Calculated properties

compound	space group	theory	result
orthorhombic Ba<sub>3</sub>AsN	Pnma	r²SCAN+rVV10	electron effective mass m<sub>n</sub>* (density of states) 0.83 m0; effective DOS N<sub>c</sub> (T = 300 K) 1.9e+19 cm⁻³; energy separation between the two lowest conduction bands 0.23 eV; m<sub>h</sub>* 0.81 m0; DOS effective mass m*<sub>DOS</sub> (holes) 1.3 m0; effective density of states in the valence band at 300 K 3.7e+19 cm⁻³
trigonal AmTiSbO<sub>6</sub>	P312	r2SCAN meta-GGA	electron effective mass m<sub>n</sub>* (density of states) 4.4 m0; effective DOS N<sub>c</sub> (T = 300 K) 2.3e+20 cm⁻³; splitting between the lowest CB and the next like-spin CB 0.82 eV; energy separation to the opposite-spin conduction band minimum 0.80 eV; m<sub>h</sub>* 8.5 m0; DOS effective mass m*<sub>DOS</sub> (holes) 5.0 m0